r2SCAN run on YCuAs2 (P21/m) finished: density = 6.69 g/cm³, energy above competing phases = -22 meV/atom, cohesive energy = 4.37 eV/atom, states at Fermi level = 0.18 per eV per atom
rev-vdW-DF2 run on Na2TeBr6 (#148) finished: density = 3.88 g/cm³, energy above competing phases = -10 meV/atom
r2SCAN run on intermetallic LaY3 (#221) finished: density = 4.89 g/cm³, energy above competing phases = 75 meV/atom, cohesive energy = 4.00 eV/atom, states at Fermi level = 1.37 per eV per atom
r2SCAN run on AlPO4 (#82) finished: density = 2.20 g/cm³, cohesive energy = 5.91 eV/atom; vs experimental value: AlPO4 (berlinite (α-quartz type), P3121): density = 2.618 g/cm³ (298 K, X-ray diffraction)
r2SCAN run on KNi2S3 (potassium nickel sulfide) (#166) finished: density = 3.45 g/cm³, energy above competing phases = 13 meV/atom, cohesive energy = 3.92 eV/atom
r2SCAN+U+rVV10 run on Mn2Si2O7 (#8) finished: density = 3.83 g/cm³
r2SCAN run on tetragonal WMgSr2O6 finished: density = 6.44 g/cm³, energy above competing phases = -55 meV/atom, cohesive energy = 6.05 eV/atom
r2SCAN run on TlVF6 (thallium vanadium fluoride) (#148) finished: density = 4.83 g/cm³, energy above competing phases = 19 meV/atom, cohesive energy = 4.27 eV/atom
r2SCAN+U+rVV10 run on Cs2MnPdCl6 (cesium manganese palladium chloride) (#139) finished: density = 3.95 g/cm³, energy above competing phases = 40 meV/atom
r2SCAN+rVV10 run on BaAl2Te4 (barium aluminum telluride) (#40) finished: density = 4.68 g/cm³, energy above competing phases = 20 meV/atom, cohesive energy = 3.86 eV/atom
r2SCAN+rVV10 run on Pt3PbP (platinum lead phosphide) (#129) finished: density = 15.27 g/cm³, energy above competing phases = 59 meV/atom, cohesive energy = 5.35 eV/atom, states at Fermi level = 0.66 per eV per atom
PBE run on rhombohedral Al4C3 finished: density = 2.93 g/cm³, energy above competing phases = -90 meV/atom, cohesive energy = 5.42 eV/atom; vs experimental value: density = 2.99 g/cm³ (specific gravity)
r2SCAN+U run on double perovskite MoCrCa2O6 finished: density = 4.77 g/cm³, energy above competing phases = 3 meV/atom
r2SCAN+U run on Mn2TiO4 (manganese titanium oxide) (#74) finished: density = 4.51 g/cm³, energy above competing phases = 25 meV/atom; vs experimental value: Mn2TiO4 (β, cubic spinel, Fd-3m): density = 4.49 g/cm³ (X-ray density)
r2SCAN+U run on Sr2CoO3F (Fmm2) finished: density = 5.25 g/cm³, energy above competing phases = 21 meV/atom
r2SCAN run on LiYSe2 (lithium yttrium selenide) (#166) finished: density = 4.54 g/cm³, energy above competing phases = -51 meV/atom, cohesive energy = 4.65 eV/atom